Calculated properties

PtP2O2 (R-3m) by r2SCAN+rVV10 -> electronic DOS in a window of about ±0.2 eV centered on the Fermi energy 0.225 states/eV per atom
Ta6ZrRu (I4/mmm) by SCAN+rVV10 -> electronic DOS in a window of about ±0.2 eV centered on the Fermi energy 0.938 states/eV per atom
δ′-NbN (P63/mmc), +2.25% shear strain between [0001] and [1-100] by PBEsol -> electronic DOS in a window of about ±0.2 eV centered on the Fermi energy 0.208 states/eV per atom, Fermi velocity averaged over the Fermi surface 4.697 10⁵ m/s, elastic strain energy 3.492 meV/atom, shear stress σ_s 4.769 GPa
Zr2Ni2In (Cmmm), (1 1 0) surface plane, film 3.8 angstroms in thickness by r2SCAN+rVV10 (remark: doubtful) -> electronic DOS in a window of about ±0.2 eV centered on the Fermi energy 1.291 states/eV per atom
NiAg2Zn3 (P4/mmm) by r2SCAN -> electronic DOS in a window of about ±0.2 eV centered on the Fermi energy 0.365 states/eV per atom, unscreened plasma frequency along c 7.637 eV, direction-averaged ρλ 8.145 10⁻¹⁶ Ω m², (ρλ)_ab 7.564 10⁻¹⁶ Ω m², ρ_0λ along c 9.622 10⁻¹⁶ Ω m²
mitrofanovite Pt3Te4 (R-3m) by r2SCAN+rVV10 -> electronic DOS in a window of about ±0.2 eV centered on the Fermi energy 0.308 states/eV per atom
Se, (001) film, about 11 Å thick, with S for the outermost Se by r2SCAN+D3(BJ) -> electronic DOS in a window of about ±0.2 eV centered on the Fermi energy 0.270 states/eV per atom
V5Pt (Cmmm) by r2SCAN+SOC -> electronic DOS in a window of about ±0.2 eV centered on the Fermi energy 0.802 states/eV per atom
bcc V, under uniaxial strain of +0.75% in the [111] direction by BLYP (remark: doubtful: the average over energy may be far from the value at the Fermi level itself, and can even change the other way) -> electronic DOS in a window of about ±0.2 eV centered on the Fermi energy 1.928 states/eV per atom